Simulation summary

formula; space group; method; result
C₄H₅AgN₄O₃; P2₁; r2SCAN+rVV10; "2p-projected electron count per N site in the occupied bands 3.2; N 2p-band center vs. VBM (occupied states) -5.84 eV; 1s-projected electron count per H site in the occupied bands 0.6; H 1s-band center vs. VBM (occupied states) -6.91 eV"
La₄Rh₃Bi₈; P-4m2; r2SCAN+rVV10; "5d-projected electron count per La site in the occupied bands 2.1; 4f-projected electron count per La site in the occupied bands 0.2; occupied La 4f band center relative to the Fermi level -1.54 eV; 4d-projected electron count per Rh site in the occupied bands 8.4; occupied Rh 4d band center relative to the Fermi level -2.43 eV; 6s-projected electron count per Bi site in the occupied bands 1.7"
Y2Cu2Ge3; Cmcm; r2SCAN; "4d-projected electron count per Y site in the occupied bands 2.2; occupied Y 4d band center relative to the Fermi level -2.99 eV; 3d-projected electron count per Cu site in the occupied bands 9.7; occupied Cu 3d band center relative to the Fermi level -3.68 eV; 4s-projected electron count per Ge site in the occupied bands 1.3; occupied Ge 4s band center relative to the Fermi level -9.46 eV"
C15H14BrN; Cc; r2SCAN+rVV10; "4p-projected electron count per Br site in the occupied bands 5.0; Br 4p-band center vs. VBM (occupied states) -2.77 eV"
CsTlGeOS₂; C2/m; r2SCAN+rVV10; "5p-projected electron count per Cs site in the occupied bands 5.9; Cs 5p-band center vs. VBM (occupied states) -7.63 eV; 6s-projected electron count per Tl site in the occupied bands 1.9; Tl 6s-band center vs. VBM (occupied states) -3.83 eV; 6p-projected electron count per Tl site in the occupied bands 0.8; Tl 6p-band center vs. VBM (occupied states) -2.09 eV"
AcPtAl₂Ge; I4mm; r2SCAN; "3p-projected electron count per Al site in the occupied bands 2.0; occupied Al 3p band center relative to the Fermi level -3.78 eV; 4s-projected electron count per Ge site in the occupied bands 1.3; occupied Ge 4s band center relative to the Fermi level -8.71 eV; 4p-projected electron count per Ge site in the occupied bands 2.9; occupied Ge 4p band center relative to the Fermi level -3.08 eV"
Ca2NiAtO6; P21/c; r2SCAN+U; "3d-projected electron count per Ni site in the occupied bands 8.2; occupied Ni 3d band center relative to the Fermi level -3.04 eV; 6p-projected electron count per At site in the occupied bands 1.8; occupied At 6p band center relative to the Fermi level -6.25 eV; 2p-projected electron count per O site in the occupied bands 5.1; occupied O 2p band center relative to the Fermi level -2.76 eV"
MnPd₃Pt₁₂; P4/mmm; r2SCAN; "3d-projected electron count per Mn site in the occupied bands 5.5; occupied Mn 3d band center relative to the Fermi level -2.82 eV; 4d-projected electron count per Pd site in the occupied bands 9.2; occupied Pd 4d band center relative to the Fermi level -2.82 eV; 5d-projected electron count per Pt site in the occupied bands 8.9; occupied Pt 5d band center relative to the Fermi level -3.34 eV"